## monoclinic NbMoSi3C5 [Cm]
r²SCAN+rVV10 results
cell volume V: 231.8 Å³
number of atoms in the cell: 20
volume per atom: 11.59 Å³